Reported measurements

Q: What cell volume has been measured for Fe2Ti (C14 (MgZn2 type), P63/mmc, Z = 4)?
A: 154.5 Å³.

Task: give the experimental result for Pt3Pb (L1_2, Pm-3m, Z = 1).
Answer: cell volume 66.82 Å³